First-principles data

crystal; symmetry; functional; remark; result
MoTi₃C₃N; No. 160; PET-MAD-S 1.6 (machine-learned potential); -; "volume of the unit cell (hexagonal axes, 24 atoms) 241.2 Å³; volume per atom 10.05 Å³"
Al₄RuOs; No. 12; PET-MAD-S 1.6 (machine-learned potential); -; volume of the unit cell (Z = 2) 165.9 Å³
Rh₃Th₇; No. 186; revTPSS; -; "volume of the unit cell 531.4 Å³; number of atoms in the cell 20"
Ni₂PtSi₃; No. 115; PET-OMat-S (machine-learned potential); -; "volume of the unit cell 83.61 Å³; number of formula units Z 1"
B2NP; R3m; DFT-HSE06; -; "volume of the unit cell (hexagonal axes) 207.4 Å³; number of atoms in the cell 24"
NbC; P-6m2; OFR2; -; "volume of the unit cell 23.02 Å³; number of atoms in the cell 2; volume per atom 11.51 Å³"
NbTa₅N₃; No. 8; DFT-r2SCAN; -; "volume of the unit cell 240.4 Å³; number of formula units Z 2"
Ni₃CoB₂; No. 42; PET-OMat-S (machine-learned potential); -; "volume of the unit cell 208.5 Å³; number of formula units Z 4; volume per atom 8.686 Å³"
Cu3PS4; Pmn21; PBE0; -; volume of the unit cell (16 atoms) 281.1 Å³
hcp scandium; -; DFT-PBEsol; -; "volume of the unit cell 47.28 Å³; number of atoms in the cell 2; volume per atom 23.64 Å³"
PtTaGe; No. 11; DFT (LDA); -; volume of the unit cell (Z = 2) 93.94 Å³
MoK₂F₅; No. 123; DFT-HSE06; "not the ground state; doubtful: two programs disagree under PBEsol"; "volume of the unit cell 157.0 Å³; number of atoms in the cell 8"
ZnCu₈Ni₂; No. 12; DFT-r2SCAN; -; volume of the unit cell (22 atoms) 249.7 Å³
Nb₄Na₂O₁₁; No. 161; r2SCANh; -; volume of the unit cell (hexagonal axes, 102 atoms) 1222 Å³
WZrGe; No. 189; DFT-r2SCAN; -; volume of the unit cell (Z = 3) 156.7 Å³
Bi₂Ba₃TeO₉; No. 165; DFT (LDA); -; "volume of the unit cell 473.1 Å³; number of atoms in the cell 30"
Al3BN2P2; P-4m2; DFT-PBEsol; -; "volume of the unit cell 102.7 Å³; number of atoms in the cell 8; volume per atom 12.84 Å³"
GaMg₆Ba₂Si₂; No. 8; DFT-r2SCAN; -; "volume of the unit cell 1160 Å³; number of atoms in the cell 44"
Bi₂CaS₄; No. 166; DFT (LDA); -; volume of the unit cell (hexagonal axes, 21 atoms) 500.3 Å³
FeTl₂CsF₆; No. 14; r2SCAN+U; -; volume of the unit cell (Z = 2) 395.0 Å³
Al₆Sb₅As; No. 189; DFT-PBEsol; -; "volume of the unit cell 267.2 Å³; number of atoms in the cell 12"
RbGe2VCl8; P-1; r2SCAN+U+rVV10; -; "volume of the unit cell 310.4 Å³; number of formula units Z 1; volume per atom 25.87 Å³"
AlInHf₆; No. 123; DFT-r2SCAN; -; "volume of the unit cell 166.6 Å³; number of formula units Z 1"
Ge₄Si₃C; No. 156; GFN1-xTB (tight binding); -; volume of the unit cell (Z = 1) 166.3 Å³